DFT results

## Er7C2NI12 in P-1
r2SCAN+rVV10 results
remark: 4f levels left out
energy above the convex hull: 0.0 meV/atom
calculated density: 6.19 g/cm^3
spin-orbit-corrected formation energy per atom: -1.515 eV/atom